DFT results

formula	symmetry	functional	remark	result
YP5	#11	HSE06+SOC	-	intrinsic Seebeck coefficient at 600 K -215 μV/K; intrinsic Seebeck coefficient at 900 K -199 μV/K
CuGaTeSe	I212121	r2SCAN+SOC	The undoped crystal's own electrons and holes change the coefficient by 10 μV/K or more up to 10¹⁸ per cm³ at 600 K and up to 10¹⁹ at 900 K, and the second set's often at heavier doping and lower temperature too. Those values, of which some even have their sign reversed, hang on the gap, and on giving electrons and holes the same relaxation time. r2SCAN usually makes a gap too narrow. HSE06 gives these bands a gap of 1.09 eV	Seebeck coefficient Sc of the undoped material at 300 K -587 μV/K; Seebeck coefficient Sc of the undoped material at 600 K -284 μV/K; Seebeck coefficient Sc of the undoped material at 900 K -194 μV/K
LaAs2P	Pm	HSE06+SOC	-	Seebeck coefficient S of the undoped material at 300 K along the principal axis of lowest conductivity 148 μV/K; Seebeck coefficient S of the undoped material at 600 K along the principal axis of lowest conductivity 145 μV/K; Seebeck coefficient S of the undoped material at 900 K along the principal axis of lowest conductivity 130 μV/K
BaCu2SiTe4	#23	HSE06+SOC	-	Seebeck coefficient Sc of the undoped material at 300 K -256 μV/K; Seebeck coefficient Sc of the undoped material at 600 K -148 μV/K; Seebeck coefficient Sc of the undoped material at 900 K -117 μV/K